{"compound": "rhombohedral Ga6 Mo1 O12", "space_group": "R3̄", "method": "r2SCAN meta-GGA", "volume of the conventional unit cell (hexagonal axes) [Å³]": 567.1, "number of atoms in the cell": 57}
{"compound": "TiV2N3", "space_group": "P-3m1", "method": "r2SCAN meta-GGA", "unit cell volume (Z = 1) [Å³]": 55.02}
{"compound": "monoclinic Pb1 Si2 Sn1 Ti4", "space_group": "P2/m", "method": "DFT (PBEsol)", "volume of the conventional unit cell [Å³]": 148.2, "number of atoms in the cell": 8}
{"compound": "trigonal Ga2 Ge2 Sr1", "space_group": "P3̄m1", "method": "HSE06 hybrid DFT", "unit cell volume [Å³]": 117.1, "number of formula units Z": 1, "volume per atom [Å³]": 23.41}
{"compound": "orthorhombic O3 Sr2 Zn1", "space_group": "Pnma", "method": "r2SCAN meta-GGA", "volume of the unit cell (Z = 4) [Å³]": 350.4}
{"compound": "cubic calcium sulphate", "space_group": "P4̄3m", "method": "r2SCAN meta-GGA", "unit cell volume (6 atoms) [Å³]": 79.08}
{"compound": "ScInHfS5", "space_group": "P-1", "method": "r²SCAN+rVV10", "unit-cell volume [Å³]": 1071, "number of formula units Z": 6, "volume per atom [Å³]": 22.31}
{"compound": "orthorhombic Cr1 O4 V1 Zn1", "space_group": "Imma", "method": "PBE+U", "unit-cell volume (Z = 4) [Å³]": 309.7}
{"compound": "Na2AgCl", "space_group": "Cmcm", "method": "DFT (PBEsol)", "unit cell volume (16 atoms) [Å³]": 382.9, "volume per atom [Å³]": 23.93}
{"compound": "monoclinic Cd1 Cl4 K2", "space_group": "C2/m", "method": "PET-OMAD-S (machine-learned potential)", "conventional cell volume [Å³]": 373.4, "number of formula units Z": 2}
{"compound": "hexagonal molybdenum dinitride", "space_group": "P6₃/mmc", "method": "r2SCAN meta-GGA", "cell volume [Å³]": 56.64, "number of formula units Z": 2}
{"compound": "orthorhombic Ca1 P2 Sr2", "space_group": "Cmc2₁", "method": "r2SCAN meta-GGA", "conventional cell volume (20 atoms) [Å³]": 601.0}